DFT results

With r2SCAN+rVV10, we obtain for SiSF8 (P21/m) a net magnetic moment of 0.00 μB/formula unit.
With r2SCAN+U, we obtain for NbNiAg3O5 (C2/m) (remark: the magnetic order is undecided) a net magnetic moment of 0.00 μB/formula unit.
Calculations on SbSe2Br7 (P-1) with r2SCAN+D4 yield a net magnetic moment of 0.00 μB/formula unit.
Calculations on InPt2La2 (P4/mbm) with DFT (PBE) yield a net magnetic moment of 0.00 μB/formula unit.
With DFT (r2SCAN), we obtain for Ru5AgCo4 (P4/mmm) (remark: doubtful; another spin order may be lower) a net magnetic moment of 7.59 μB/formula unit.
With DFT (r2SCAN), we obtain for Tl2LuLi (P4/mmm) a net magnetic moment of 0.00 μB/formula unit.
Calculations on Al3Ag (Pm-3m) with r2SCAN+rVV10 yield a net magnetic moment of 0.00 μB/formula unit.
With DFT (r2SCAN), we obtain for Ir16TiY7O48 (P31m) (remark: the magnetic order is undecided) a net magnetic moment of 0.00 μB/formula unit.
With DFT (r2SCAN), we obtain for Hf3Y2CsN6 (P-3m1) a net magnetic moment of 0.00 μB/formula unit.
With rSCAN, we obtain for FeBaGeO6 (P312) (remark: another spin order may be lower) a net magnetic moment of 1.97 μB/formula unit.
Calculations on beta-GaLiO2 with hybrid DFT (HSE06) yield a net magnetic moment of 0.00 μB/formula unit.
Calculations on Sn2MgSb2 (C2) with DFT (r2SCAN) yield a net magnetic moment of 0.00 μB/formula unit.
Calculations on ZnCa2Ba6Se3O18 (P-3m1) with hybrid DFT (HSE06) yield a net magnetic moment of 0.00 μB/formula unit.
With DFT (r2SCAN), we obtain for Nb2ZrB6 (P6/mmm) a net magnetic moment of 0.00 μB/formula unit.
Calculations on Al7Co5Pt2 (P2/m) with DFT (LDA) (remark: another spin order may be lower) yield a net magnetic moment of 2.02 μB/formula unit.
With DFT (r2SCAN), we obtain for SnHfB (P-6m2) a net magnetic moment of 0.00 μB/formula unit.
Calculations on CsPtP2O8 (R-3) with DFT (r2SCAN) yield a net magnetic moment of 0.98 μB/formula unit.
With r2SCAN+U, we obtain for FeO2 (I-4) a net magnetic moment of 1.00 μB/formula unit.
Calculations on Cr3N (C2221) with DFT (r2SCAN) yield a net magnetic moment of 0.00 μB/formula unit.
Calculations on ZnFe3Nb2 (P63/mmc) with DFT (r2SCAN) yield a net magnetic moment of 0.00 μB/formula unit.
With r2SCAN+rVV10, we obtain for Zn3MgS4 (P-43m) a net magnetic moment of 0.00 μB/formula unit.
With rev-vdW-DF2, we obtain for TiAs (P63/mmc) a net magnetic moment of 0.00 μB/formula unit.
With DFT (r2SCAN), we obtain for VFe2Pt2 (C2/m) a net magnetic moment of 4.48 μB/formula unit.
With PBE+U, we obtain for Ga4Cu8Gd3 (P63mc) (remark: another spin order may be lower) a net magnetic moment of 22.47 μB/formula unit.
With DFT (r2SCAN), we obtain for InAgSiTe4 (I-4) a net magnetic moment of 0.00 μB/formula unit.
With DFT (r2SCAN), we obtain for GaTi4Ge (P-6m2) (remark: the magnetic order is undecided) a net magnetic moment of 0.82 μB/formula unit.
With r2SCAN+rVV10, we obtain for Zn8Te7S (F-43m) a net magnetic moment of 0.00 μB/formula unit.
With DFT (PBE), we obtain for Cs6BiSb (P-6) a net magnetic moment of 0.00 μB/formula unit.
With r2SCAN+rVV10, we obtain for Tb2Se2S (Immm) (remark: 4f moments left out) a net magnetic moment of 0.00 μB/formula unit.
Calculations on AlInSc2 (P4/mmm) with DFT (r2SCAN) yield a net magnetic moment of 0.00 μB/formula unit.
Calculations on GaCu5O3S (P-1) with r2SCAN+rVV10 yield a net magnetic moment of 0.00 μB/formula unit.
Calculations on Al5BeMg9Cu4LiTe20 (I-4) with r2SCAN+rVV10 yield a net magnetic moment of 0.00 μB/formula unit.